| Compound | Space group | Method | Remark | Result |
|---|---|---|---|---|
| hexagonal TiSn | P6₃/mmc, no. 194 | rSCAN | - | cell volume V 107.8 Å³; number of atoms in the cell 4; volume per atom 26.94 Å³ |
| tetragonal Tl₂In₂IClBr₂ | P4mm, no. 99 | PBE | - | volume of the unit cell 281.9 Å³; number of formula units Z 1 |
| orthorhombic TaMo₃ | Cmmm, no. 65 | LDA | - | cell volume (Z = 2) 124.8 Å³ |
| Cs3BS3 | P21/c | r2SCAN | - | unit cell volume (Z = 4) 954.5 Å³ |
| triclinic LaSeO₃F | P-1, no. 2 | r2SCAN | - | cell volume V (Z = 2) 233.8 Å³ |
| CuIn3Si2 | Pbcm | r2SCAN | - | cell volume 1054 Å³; number of formula units Z 8 |
| tetragonal CaPd₄Bi₂ | P4₂/mnm, no. 136 | r2SCAN | - | unit cell volume 290.3 Å³; number of formula units Z 2 |
| Ba4Zn6TlCdSn8 | I-42m | HSE03 | - | volume of the conventional unit cell (Z = 2) 1090 Å³ |
| triclinic AgAuSn₄Bi₆ | P1, no. 1 | r2SCAN+rVV10 | - | conventional cell volume 438.8 Å³; number of atoms in the cell 12 |
| trigonal Ba₃Cu₄P₄ | P-3m1, no. 164 | r2SCAN | - | unit-cell volume (11 atoms) 241.0 Å³ |
| tetragonal RbPb₂Br₅ | I4/mcm, no. 140 | HSE06 | - | volume of the conventional unit cell (32 atoms) 1105 Å³ |
| wurtzite boron monophosphide | - | r2SCAN | - | unit cell volume (4 atoms) 46.64 Å³ |
| CuICl | P-1 | r2SCAN+rVV10 | - | volume of the conventional unit cell 159.7 Å³; number of formula units Z 2 |
| orthorhombic Sr₂Bi₂O₅ | Pnma, no. 62 | PBE+D3 | - | cell volume (36 atoms) 678.6 Å³ |
| SbTeSe | P-1 | PET-OMAD-S+D3(BJ) (machine-learned potential) | doubtful | unit cell volume (6 atoms) 158.3 Å³ |
| Sn2SSe | Pmm2 | PBE | - | cell volume V 107.6 Å³; number of atoms in the cell 4; volume per atom 26.89 Å³ |
| Ti4Si3GeS4 | I-42m | LDA | - | volume of the conventional unit cell 343.9 Å³; number of formula units Z 2 |
| tetragonal Mn₂VGeN | I4/mcm, no. 140 | PET-OMat-S (machine-learned potential) | - | volume of the unit cell (20 atoms) 226.8 Å³ |
| orthorhombic V₆WFe | Amm2, no. 38 | HSE06 | - | unit-cell volume (Z = 2) 207.4 Å³ |
| LaLu2Cu | P4mm | PET-OMat-S (machine-learned potential) | - | unit cell volume (4 atoms) 107.0 Å³ |
| tetragonal ZnIn₂Ga | P4/mmm, no. 123 | r2SCAN | - | cell volume 84.48 Å³; number of atoms in the cell 4; volume per atom 21.12 Å³ |
| tetragonal PbTiO₂S | P4/mmm, no. 123 | r2SCAN | - | unit cell volume (5 atoms) 77.03 Å³; volume per atom 15.41 Å³ |
| tetragonal Ni₄CuAl₃ | P4/mmm, no. 123 | PET-OMat-S (machine-learned potential) | - | unit cell volume (Z = 1) 94.28 Å³ |
| triclinic KSnAlF₆ | P1, no. 1 | AM05 | - | unit cell volume 133.2 Å³; number of atoms in the cell 9; volume per atom 14.80 Å³ |
| tetragonal Au₃Zn | P4/mmm, no. 123 | HSE12 | - | volume of the unit cell (Z = 1) 66.90 Å³ |
| PdSi2As2 | P21/c | PBEsol | - | cell volume V 181.5 Å³; number of atoms in the cell 10; volume per atom 18.15 Å³ |
| KFeBr3 | Pnma | r2SCAN+rVV10 | - | cell volume V 538.0 Å³; number of formula units Z 4 |
| cubic Hf₃Ta₅V₁₆ | P-43m, no. 215 | r2SCAN | - | unit cell volume 368.9 Å³; number of formula units Z 1 |
| trigonal NiCuSn₂ | P3m1, no. 156 | MACE-MPA-0 (machine-learned potential) | - | cell volume V 221.2 Å³; number of formula units Z 3; volume per atom 18.43 Å³ |
| Y2Si | P4/nmm | r2SCAN | - | unit cell volume (Z = 2) 152.5 Å³; volume per atom 25.42 Å³ |
| LuMnO3 | P63cm | PBE0 | - | cell volume V (Z = 6) 358.5 Å³; volume per atom 11.95 Å³ |
| orthorhombic Ta₄NbRh | Cmmm, no. 65 | r2SCAN | - | conventional cell volume 205.6 Å³; number of atoms in the cell 12 |